First-principles data

Within the study of a defect in HSE06 (on r2SCAN+rVV10's structures), O_N in C₂H₂N₆ (P2₁/c) is found to have a HSE06 dopant donor ionization energy E_C − E_D of 2.59 eV, an acceptor transition level of the defect above the valence band maximum (HSE06) of 2.19 eV and a deepest defect transition level measured from the nearer of the VBM and CBM (HSE06) of 2.16 eV.